crystal, symmetry, system, method, remark, result
Ba7AuSb2O2, I4/mmm, -, r²SCAN+rVV10, -, magnetic moment per atom 0.00 μB/atom
potassium thallium indium bromide KTl2InBr4, "P2/m, monoclinic", -, r2SCAN meta-GGA, doubtful, harmonic average of the effective mass of holes over crystal directions 0.373 m_0
Y6SbO12, "R-3, rhombohedral", -, r2SCAN meta-GGA, without LO-TO splitting, ω_max(Γ) 690 1/cm
intermetallic CoNiIr, "Imm2, orthorhombic", -, r2SCAN meta-GGA, "metallic, and in good metals electrons carry most of the heat", bulk/shear modulus ratio 2.35; longitudinal elastic wave velocity (v_l) 5.15 km s⁻¹; speed of sound (transverse waves) 2.68 km s⁻¹; Debye velocity 3.00 km s⁻¹; θ_D 389 K; minimum lattice thermal conductivity 1.1 W/m-K
lithium thulium arsenide Li3TmAs2, "P-3m1, trigonal", -, r2SCAN meta-GGA, -, average Li Bader charge 0.85 e; average Tm Bader charge 1.77 e; average As Bader charge -2.16 e
LaAg(SeO4)2, "P-1, triclinic", -, r2SCAN meta-GGA, -, bulk/shear modulus ratio 2.98; longitudinal elastic wave velocity (v_l) 4.08 km s⁻¹; speed of sound (transverse waves) 1.96 km s⁻¹; Debye velocity 2.21 km s⁻¹; θ_D 268 K; minimum lattice thermal conductivity 0.74 W/m-K
NdMnSbO, "P4/nmm, tetragonal", at 600 kelvin, r2SCAN meta-GGA, -, median free path of the heat carriers 11 nm; median v_g of heat-carrying phonons 2.0 km s⁻¹; median phonon scattering time for heat-carrying modes 5.9 ps
CaIn2O4, Cmcm, -, r2SCAN meta-GGA, -, r.m.s. amplitude of vibration of oxygen parallel to the a axis at 298 K 0.076 Å; root mean square displacement (RMSD) of O along the crystallographic b axis at 298 K 0.077 Å; root-mean-square displacement of oxygen along the c axis at 298 K 0.083 Å
Gd2O2ICl, "P4mm, tetragonal", -, r²SCAN+rVV10 shifted to the HSE06 gap, -, refractive index perpendicular to the c axis at 589 nm 2.13; refractive index along the c axis at 589 nm 2.06
Rb3CoO4, Imm2, -, r²SCAN+U, -, enthalpy of formation -1.26 eV per atom
rubidium sodium plutonium oxide RbNa2Pu2O7, "Cmcm, orthorhombic", -, HSE06 hybrid DFT, -, computed band gap E_g 2.23 eV
Ba12SrAu5, Immm, -, r2SCAN meta-GGA, -, net magnetization 0.015 T; spin polarization at E_F 3 %
Na5Pr4Si4O16F, "I-4, tetragonal", -, r2SCAN meta-GGA, -, Miller's ratio 0.037 pm/V
intermetallic FeNi7Pd2, "P2/m, monoclinic", -, r2SCAN meta-GGA, -, enthalpy of formation 0.03 eV per atom
BaNi2Si, Pmmn, -, DFT (PBEsol), -, electron-phonon resistivity at 300 K 20.8 μΩ cm
rubidium potassium arsenide RbK5As2, "P3m1, trigonal", -, r²SCAN+rVV10, -, nearest-neighbour bond length d(K–As) 3.33 Å; nearest-neighbour bond length d(Rb–K) 3.46 Å
1L-WSTe/1L-PtSe2, -, -, r²SCAN+rVV10 with HSE06 band edges, this method failed a lab check: barrier for holes, hole barrier from PtSe2 into WSTe -1.043 eV
Ni3P(110)/TaRuSb(110) stack, -, -, r²SCAN+rVV10, this method failed a lab check: work of separation, work of interfacial separation 2.92 J/m²
calcite-type CrBO3, -, -, r²SCAN+U, -, enthalpy of formation -2.55 eV per atom
double perovskite LiLa2MoO6, -, -, "r²SCAN+U with the gap of HSE06, with independent particles", -, extinction coefficient κ of the film at a wavelength of 248 nm 0.80; optical constant n of the film at a wavelength of 248 nm 2.40
C16H20O, "P2_1, monoclinic", -, r²SCAN+rVV10, -, E_hull 156 meV atom⁻¹; energy of cohesion 4.76 eV per atom; mass per unit volume 1.20 g cm⁻³
amorphous Ti0.55La0.45Ox, -, -, r²SCAN+rVV10, a learned potential made the glass, mass density ρ_m 5.186 g cm⁻³; Young's modulus 99.3 GPa; ⟨CN_cation⟩ 6.40; mean bond distance 2.236 Å; formation energy per atom (E_form) -3.58 eV per atom
Mn3O5F, "P2/m, monoclinic", -, HSE06 hybrid DFT, -, max abs(m) in Mn atomic spheres 3.16 μ_B; max abs(m) in O atomic spheres 0.10 μ_B
NiGe/6H-SiC(000-1) interface, -, -, r2SCAN meta-GGA, -, specific interfacial energy 1.71 J/m²
hafnium nickel arsenide Hf4NiAs, "I422, tetragonal", -, r2SCAN meta-GGA, -, elastic shear modulus 47.4 GPa; Young's modulus 128 GPa; ν 0.35; mass per unit volume 12.7 g cm⁻³; incompressibility K 143 GPa; universal anisotropic index 0.61
Sc2InN, P63/mmc, -, r2SCAN meta-GGA, -, nearest-neighbour bond length d(Sc–N) 2.23 Å; nearest-neighbour bond length d(Sc–In) 3.14 Å
cesium gold sulfide CsAu3S2, "P-3m1, trigonal", -, r²SCAN shifted to the HSE06 gap with spin–orbit coupling, -, computed excess of the optical onset over the energy gap 0.05 eV; optical absorption edge at 10 μm⁻¹ (direct transitions only) 3.03 eV; α at 589 nm (direct transitions only) 0.00 per μm; η_max of an ideal 0.5 μm thick solar cell (direct transitions only) 12.7 %
TlAs3O8, "P-3, trigonal", -, r2SCAN meta-GGA, -, E_hull 13 meV atom⁻¹; energy of cohesion 4.01 eV per atom; mass per unit volume 5.26 g cm⁻³; ΔE_f with SOC -1.207 eV per atom
Ag2TeSe, "Cm, monoclinic", -, r²SCAN+rVV10, -, D(E_F) with spin-orbit interaction 0.19 per eV per atom
lanthanum bismuth antimonide La2BiSb4, "P-4m2, tetragonal", -, r²SCAN+rVV10, -, Bi 6p-band center vs. E_F (occupied states) -3.24 eV; Sb 5s orbital occupancy per atom 1.6; Sb 5s-band center vs. E_F (occupied states) -9.20 eV; Sb 5p orbital occupancy per atom 3.4; Sb 5p-band center vs. E_F (occupied states) -2.56 eV
PdS2 monolayer/TiN(100) interface, -, -, r²SCAN+rVV10, -, work of separation without relaxation 1.117 J/m²; sheet-to-surface distance 2.66 Å; work function Φ of the contact 2.873 eV; vacuum-level shift ΔE_vac upon sheet adsorption 1.523 eV
yttrium protactinium oxide YPaO4, "P4/mmm, tetragonal", "temperature: 300, mass of: Y, mass: 165.0", "Boltzmann equation in r²SCAN, with Y's mass set to 165", -, "share of κ_lat due to interband phonon tunnelling at 300 K (r2SCAN, Boltzmann equation, mass substitution on one element) 4.35 %; four-phonon contribution to the total scattering rate of heat-carrying phonons at 300 K with one element's mass modified (BTE, r2SCAN) 3.5 %; Λ_50 at 300 K (phonon BTE, r2SCAN, mass of one element changed) 13.2 nm; lattice thermal conductivity along the a axis at 300 K from the Boltzmann transport equation in r2SCAN with the atomic mass of one element changed 12.28 W/m-K; κ_L along b at 300 K (r2SCAN, phonon BTE, modified mass for one element) 12.28 W/m-K; phonon thermal conductivity in the c direction at 300 K from the BTE with r2SCAN force constants and one element assigned a different mass 9.97 W/m-K"